Si: the Si(001) surface with 2 Ge, 1 Sb and 1 Si added, structure de8777 | PBEsol | relative energy (starting structure = 0) -1.22 eV